We ran r2SCAN meta-GGA on Y<sub>3</sub>Ag<sub>2</sub>Ga (P4/mmm) and found that its unscreened Drude plasma frequency ħω_p is 3.62 eV, its unscreened plasma energy (minimum over polarisation directions) is 3.12 eV, its lowest plasmon energy is 11.88 eV, its −Re(ε)/Im(ε) at a wavelength of 633 nm is 0.31, its fraction of incident sunlight absorbed by an opaque specimen is 43 % and its VLT (10 nm film) is 34 %.

When AcC<sub>2</sub> (I4/mmm) is calculated with r2SCAN meta-GGA, the unscreened Drude plasma frequency ħω_p is 5.68 eV, the unscreened plasma energy (minimum over polarisation directions) is 5.20 eV, the lowest plasmon energy is 3.10 eV, the optical transparency window width ΔE above the plasmon is 1.08 eV, the −Re(ε)/Im(ε) at a wavelength of 633 nm is 5.6 and the fraction of incident sunlight absorbed by an opaque specimen is 21 %.

We ran r2SCAN meta-GGA on WPt (Amm2) and found that its unscreened Drude plasma frequency ħω_p is 3.00 eV, its unscreened plasma energy (minimum over polarisation directions) is 2.73 eV, its fraction of incident sunlight absorbed by an opaque specimen is 39 %, its VLT (10 nm film) is 13 %, its spectral width of the indefinite-permittivity range is 0.00 eV and its average interband contribution to Im(ε) in the 800–2500 nm range is 52.

We ran r2SCAN+rVV10 on Sc3Bi2Sb (Immm) and found that its unscreened Drude plasma frequency ħω_p is 2.61 eV, its lowest plasmon energy is 15.47 eV, its fraction of incident sunlight absorbed by an opaque specimen is 54 %, its VLT (10 nm film) is 26 %, its spectral width of the indefinite-permittivity range is 0.00 eV and its average interband contribution to Im(ε) in the 800–2500 nm range is 12.

When LaRhZn<sub>11</sub> (C2/m) is calculated with r2SCAN meta-GGA, the unscreened Drude plasma frequency ħω_p is 4.21 eV, the unscreened plasma energy (minimum over polarisation directions) is 3.55 eV, the lowest plasmon energy is 12.57 eV, the −Re(ε)/Im(ε) at a wavelength of 633 nm is 0.25, the fraction of incident sunlight absorbed by an opaque specimen is 33 % and the VLT (10 nm film) is 19 %.

We ran r2SCAN meta-GGA on V4SnC2Sb (P-6m2) and found that its unscreened Drude plasma frequency ħω_p is 4.09 eV, its unscreened plasma energy (minimum over polarisation directions) is 2.92 eV, its lowest plasmon energy is 17.55 eV, its −Re(ε)/Im(ε) at a wavelength of 633 nm is 0.08, its fraction of incident sunlight absorbed by an opaque specimen is 41 % and its VLT (10 nm film) is 29 %.

When RhIrZnGe (F-43m) is calculated with r2SCAN meta-GGA, the unscreened Drude plasma frequency ħω_p is 4.89 eV, the lowest plasmon energy is 19.59 eV, the fraction of incident sunlight absorbed by an opaque specimen is 45 %, the VLT (10 nm film) is 23 % and the average interband contribution to Im(ε) in the 800–2500 nm range is 27.

When NiRh6Pt (P4/mmm) is calculated with r2SCAN meta-GGA, the unscreened Drude plasma frequency ħω_p is 6.87 eV, the unscreened plasma energy (minimum over polarisation directions) is 6.41 eV, the lowest plasmon energy is 8.76 eV, the −Re(ε)/Im(ε) at a wavelength of 633 nm is 1.0, the fraction of incident sunlight absorbed by an opaque specimen is 19 % and the VLT (10 nm film) is 12 %.